γ-Ge3N4 in Fd-3m / r2SCANh / calculated VBM–CBM gap: 3.4 eV
Pb3SrS4 in Pm-3m, no. 221 / G0W0 with spin-orbit coupling / calculated VBM–CBM gap: 0.6 eV
Sn7Bi4Te13 in P-1, no. 2 / r2SCAN+rVV10 (remark: without spin-orbit coupling) / calculated VBM–CBM gap: 0.2 eV
ordered Sn0.5Ge0.5O in P4mm, no. 99, (001)-plane biaxial strain: -4.5%, cell clamped out of plane / MS1 (remark: doubtful: the gap is so narrow that the bands may be crossed or inverted) / calculated VBM–CBM gap: 0.1 eV
Cu2K3Cl6 in Immm, no. 71 / HSE06 / calculated VBM–CBM gap: 0.0 eV
GaBNSb in P3m1, +3.6% biaxial strain in the (0001) plane, other dimensions held / HISS / calculated VBM–CBM gap: 0.0 eV
NaGaTe2 in I4/mcm / r²SCAN / calculated VBM–CBM gap: 0.6 eV
K3InF6 in I4/m / r2SCAN0 / calculated VBM–CBM gap: 8.7 eV